Simulation summary

orthorhombic cesium tetrachlorogallate in #62 | r2SCAN+rVV10 | formation energy -1.85 eV per atom
trigonal RbCoGaF<sub>6</sub> in #163 | GGA-PBEsol | formation energy -2.38 eV per atom
orthorhombic Pt<sub>6</sub>Cu<sub>5</sub>Ge in #65 | r²SCAN | formation energy -0.25 eV per atom
monoclinic BaNi<sub>2</sub>S<sub>4</sub> in #11 | r²SCAN | formation energy -0.99 eV per atom
orthorhombic Ti<sub>5</sub>Ru<sub>6</sub>Al in #71 | HSE06 | formation energy -1.04 eV per atom
trigonal cesium hexafluoroplatinate(IV) in #164 | SCAN | formation energy -2.43 eV per atom
monoclinic NaSb(PO<sub>4</sub>)<sub>2</sub> in #12 | r2SCAN+rVV10 | formation energy -2.17 eV per atom
rhombohedral CdInAsTe in #160 | HSE06 | formation energy -0.43 eV per atom
monoclinic ordered CuBr<sub>0.5</sub>Cl<sub>1.5</sub> in #12 | r2SCAN+U+rVV10 | formation energy -0.67 eV per atom
orthorhombic Ba<sub>2</sub>Nb<sub>2</sub>O<sub>7</sub> in #36 | r²SCAN | formation energy -3.18 eV per atom
Nb5S4 in I4/m | r²SCAN | formation energy -1.02 eV per atom
tetragonal Tb<sub>4</sub>Fe<sub>2</sub>Ni<sub>2</sub>C<sub>4</sub>H in #131 | r²SCAN | formation energy -0.38 eV per atom
rhombohedral FrAmCl<sub>6</sub> in #166 | r2SCAN+rVV10 | formation energy -1.78 eV per atom
Sr2Au4SnSb3 in P-4m2 | r2SCAN+rVV10 | formation energy -0.58 eV per atom
Pb3MnBr6Cl2 in C2/m | r2SCAN+U+rVV10 | formation energy -1.13 eV per atom
rhombohedral Hf<sub>2</sub>GaC in #166 | PET-OMat-S (machine-learned potential) | formation energy -0.77 eV per atom